Computed values

Crystal; Space group; System; Functional; Change in distance of the outermost Al atoms from the slab midplane on relaxation [Å]
orthorhombic MgAlF5(101) slab; Immm; terminated by a half-occupied layer of AlF2 over F; r2SCAN; -0.29